r2SCAN, with independent particles gives La3Pt4In7 [C2/m] (gap: HSE06, wavelength: 193, period: 100, width: 30, height: 150) a film's refractive index n at 193 nm of 1.28 and a film's extinction coefficient k at 193 nm of 1.90.